DFT results

Compound  Space group  System  experiment  Method  Longitudinal speed of sound in a polycrystal [km/s]  Transverse speed of sound in a polycrystal [km/s]  Elastic Debye temperature [K]
Ca4Zr3PbO12  Im-3m, no. 229  -  -  MACE-MPA-0 (machine-learned potential)  7.208  3.874  526.5
Y4N2BrCl5  Cm, no. 8  -  -  DFT-PBEsol  3.579  2.156  250.8
ZrAgIn  F-43m, no. 216  -  -  HSEsol  4.689  2.505  297.9
CaLaAuCd  F-43m, no. 216  fixed CaLaAuZn cell  -  PET-OMAD-S (machine-learned potential)  3.542  1.720  198.3
NbFe3  Pm-3m, no. 221  fixed VFe3 cell  -  MACE-MPA-0 (machine-learned potential)  6.559  3.080  462.5
NaMg2InSeS3  Cm, no. 8  -  -  DFT-PBEsol  4.527  2.042  233.8
Si3Ge3N8  Cc  -  -  PET-OMAD-S (machine-learned potential)  8.787  4.907  722.1
CsRbAgBi  Amm2  -  -  DFT-PBEsol  1.986  1.002  97.43
Co2Ni2InSnSb2  Pmm2, no. 25  -  -  DFT-PBEsol  4.846  2.514  328.5
KRb2Cu3AsP  R3m, no. 160  -  -  HISS  2.944  1.387  155.8
Ba4Al6O12Te  I-43m, no. 217  -  -  MACE-MPA-0 (machine-learned potential)  6.007  3.254  398.7
MgZnHf4In6  C2/m  -  -  DFT-PBEsol  4.070  2.303  279.2
La2Pt3Si  Pmm2  -  -  DFT-PBEsol  3.615  1.522  183.9
ZrIr7  Fm-3m  -  -  MACE-MPA-0 (machine-learned potential)  5.411  3.046  408.2
Ni7Ag  Fm-3m, no. 225  -  -  MACE-MPA-0 (machine-learned potential)  5.645  2.943  431.1
tin selenide (SnSe)  P63/mmc, no. 194  -  SnSe (Pnma): transverse speed of sound 1250 m/s (ultrasonic pulse echo), Debye temperature 142 K (single crystal, 300 K, from elastic constants, from sound velocities along b, ultrasonic pulse-echo); SnSe (α, Pnma): longitudinal speed of sound 2717 m/s  rev-vdW-DF2  3.518  1.847  203.2